Calculations on Ca2AlV2O9 in P21/m with r2SCAN+U yield a conventional cell volume (28 atoms) of 349.4 Å³.
With r2SCAN+D3(BJ)-ATM, we obtain for CdO (cadmium monoxide) in P42/mnm a conventional cell volume (Z = 4) of 134.4 Å³.
Calculations on antifluorite dilithium selenide in Fm-3m with PBEsol yield a conventional cell volume of 210.3 Å³ and a number of atoms in the cell of 12.
Calculations on rock-salt NbC in Fm-3m with revTPSS yield a conventional cell volume (Z = 4) of 89.20 Å³.
With r2SCAN+D3(BJ), we obtain for Al2SeSCl2 in Pm a conventional cell volume of 146.3 Å³, a number of atoms in the cell of 6 and a volume per atom of 24.38 Å³.
With LDA, we obtain for Sc4FeSeS2 in P2/m a conventional cell volume of 139.5 Å³, a number of atoms in the cell of 8 and a volume per atom of 17.44 Å³.
With PET-OMat-S (machine-learned potential), we obtain for Rb2PdCd2Cl8 in C2/m a conventional cell volume (Z = 2) of 758.6 Å³.
Calculations on Cs2HfO3 in Cmcm with HSE06 yield a conventional cell volume (Z = 4) of 547.4 Å³.